r2SCAN+rVV10 gives ZrAs<sub>2</sub>Se<sub>5</sub> (space group P-1) a unit cell volume of 834.6 Å³ and a number of formula units Z of 4.

HSEsol predicts that tungsten tetrachloride (space group C2/m) has a volume of the unit cell (Z = 4) of 503.2 Å³.

PBE+D3(BJ) predicts that Hf<sub>2</sub>ZrS<sub>6</sub> (space group P-3m1) has a volume of the conventional unit cell (9 atoms) of 194.9 Å³ and a volume per atom of 21.66 Å³.

PBEsol predicts that NiTaF<sub>6</sub> (space group Fm-3m) (remark: doubtful) has a cell volume V (Z = 4) of 525.5 Å³ and a volume per atom of 16.42 Å³.